BaSrZr$_2$SeS$_5$ [P2$_1$/m, No. 11] by r²SCANh -> static relative permittivity 22.5
AgSnF$_5$ [C2/c, No. 15] by r2SCAN (remark: has imaginary modes) -> static relative permittivity 6.1
Sr$_2$MgSe$_3$ [P$\bar{3}$m1, No. 164] by PBEsol -> static relative permittivity 13.7
LiBaP [P-6m2] by PBEsol (remark: doubtful) -> static relative permittivity 26.0
CaNiPd$_3$O$_8$ [R$\bar{3}$m, No. 166] by r²SCAN+U and HSE06 -> static relative permittivity 9.0
BeMg$_3$S$_3$Se [R3m, No. 160] by PBEsol -> static relative permittivity 8.1
MgIn$_2$Te$_4$ [P$\bar{4}$2m, No. 111] by r²SCAN and r²SCAN+rVV10 -> static relative permittivity 10.6
Mg$_3$ZnSn$_2$O$_8$ [R$\bar{3}$m, No. 166] by PBEsol (remark: doubtful) -> static relative permittivity 11.1